DFT-r2SCAN run on Sc24Mg8B32F3 in P3m1, trigonal finished: unit cell volume = 876.4 Å³, number of formula units Z = 1
PET-MAD-S 1.6+D3(BJ) (machine-learned potential) run on Rb3KCu2As2 in Pm, monoclinic finished: volume of the unit cell = 234.1 Å³, number of formula units Z = 1